DFT results

- La₄RuCu₃ [P4/mmm, #123]: r²SCAN density of states at the Fermi energy 0.76 per eV per atom
- Mg₈Ga₃Sn₃ [P1̄, #2]: r²SCAN density of states at the Fermi energy 0.37 per eV per atom
- CrSn₂Se₄ [Pbam, #55]: r²SCAN density of states at the Fermi energy 0.39 per eV per atom
- Sr₂PdAgAl₄ [Amm2, #38]: r²SCAN density of states at the Fermi energy 0.42 per eV per atom
- Sc₃IrZn [Cmcm, #63]: r²SCAN density of states at the Fermi energy 0.45 per eV per atom
- Fe₅Al₃ [Cmmm, #65]: r²SCAN density of states at the Fermi energy 0.66 per eV per atom
- CsCeCoSe₃ [Cmcm, #63]: r²SCAN+rVV10 density of states at the Fermi energy 0.41 per eV per atom
- LaCoGaN [P4/nmm, #129]: r²SCAN density of states at the Fermi energy 0.38 per eV per atom
- Ag₃Cr₂TiSe₆ [C2/m, #12]: r²SCAN density of states at the Fermi energy 0.045 per eV per atom
- ScNiC [P4₂/mmc, #131]: r²SCAN density of states at the Fermi energy 0.40 per eV per atom
- Sc2HfIr2 [P-3m1]: r²SCAN density of states at the Fermi energy 0.52 per eV per atom
- LaPdZn₁₁ [C2/m, #12]: r²SCAN density of states at the Fermi energy 0.32 per eV per atom
- C40 TaSi2 [P6222]: r²SCAN density of states at the Fermi energy 0.31 per eV per atom
- La2YSnO [P4/mmm]: r²SCAN density of states at the Fermi energy 0.75 per eV per atom
- CeNi₄B [P6/mmm, #191]: r²SCAN density of states at the Fermi energy 0.78 per eV per atom
- RuAgZn₂ [P4/mmm, #123]: r²SCAN density of states at the Fermi energy 0.35 per eV per atom
- clathrate-I Ba₄Au₃Si₂₀: r²SCAN density of states at the Fermi energy 0.36 per eV per atom
- ThCr₄Al₈ [I4/mmm, #139]: r²SCAN density of states at the Fermi energy 0.36 per eV per atom
- Pd₅Au₇ [C2/m, #12]: r²SCAN density of states at the Fermi energy 0.36 per eV per atom
- La₆Ag₂Au [P3̄m1, #164]: r²SCAN density of states at the Fermi energy 0.92 per eV per atom
- Ba₂Zn₃Ga₅ [P4̄m2, #115]: r²SCAN density of states at the Fermi energy 0.40 per eV per atom
- La₄Bi₃As [Cmmm, #65]: r²SCAN+rVV10 density of states at the Fermi energy 0.079 per eV per atom
- Nb₆FeRu₅ [C2/m, #12]: r²SCAN density of states at the Fermi energy 0.92 per eV per atom
- Sr₂PtCmO₆ [P2₁/c, #14]: r²SCAN density of states at the Fermi energy 0.69 per eV per atom
- Mn₃Ir₄Al [Pmmm, #47]: r²SCAN density of states at the Fermi energy 0.46 per eV per atom
- La₂PdZn₄Si₃ [P4̄m2, #115]: r²SCAN density of states at the Fermi energy 0.36 per eV per atom
- Pd4Cu3 [R-3m]: r²SCAN density of states at the Fermi energy 0.74 per eV per atom
- Mo2GaC MAX phase [P63/mmc]: r²SCAN density of states at the Fermi energy 0.54 per eV per atom
- BaNiZn₂Ga [P4/mmm, #123]: r²SCAN density of states at the Fermi energy 0.53 per eV per atom
- Sr₂AuGa [P2₁/m, #11]: r²SCAN density of states at the Fermi energy 0.65 per eV per atom
- Yb₃Ga₄Ge₆ [C2/m, #12]: r²SCAN density of states at the Fermi energy 0.24 per eV per atom
- Ag6Au5 [C2/m]: r²SCAN density of states at the Fermi energy 0.26 per eV per atom